Computed values

| crystal | space group | functional | mean spin polarisation of the phonon-limited current [%] | highest spin polarisation of the phonon-limited conductivity along any direction [%] | magnitude of the average transport spin polarization (electron–phonon scattering only) [%] | ρel-ph (T = 300 K, lowest-resistivity direction) [μΩ cm] |
|---|---|---|---|---|---|---|
| bcc Fe | Im-3m | PBEsol | 21 | 21 | 21 | 5.92 |